Computed values

crystal, space group, system, method, result
Mo2RuIr5Al4, I4/mmm, "+1.6% strain along [100], no Poisson relaxation", DFT-PBEsol, "density of states within about 0.4 eV of the Fermi level 0.325 states/eV per atom; energy relative to the unstrained cell 4.976 meV/atom; uniaxial stress, positive in tension 7.136 GPa"
La3Bi2Te, P-3m1, "neutral Te vacancy (V_Te), calculated in a cell of 24 atoms", DFT-r2SCAN, density of states within about 0.4 eV of the Fermi level 0.491 states/eV per atom
Mg3Zr2Ga3, Pmmm, "Li substituting for Mg (site 1 of 3), 1 in 12", DFT (LDA), density of states within about 0.4 eV of the Fermi level 0.358 states/eV per atom
In7As3Sb4, C2/m, "Sn atom occupying an In lattice site (Sn_In) (next to 1 As and 5 Sb), 1 out of 21", rev-vdW-DF2, density of states within about 0.4 eV of the Fermi level 0.528 states/eV per atom
PtGa, Pm-3m, -, DFT-r2SCAN, density of states within about 0.4 eV of the Fermi level 0.389 states/eV per atom; highest zone-centre vibration of the computed cell 175.9 cm⁻¹
Hf3Zr3Nb2N8, C2/m, -, MS1, density of states within about 0.4 eV of the Fermi level 0.313 states/eV per atom